We ran G0W0+BSE on cesium magnesium rhodium chloride (CsMgRhCl6) in P312 and found that its E_opt (first bright exciton) is 4.240 eV.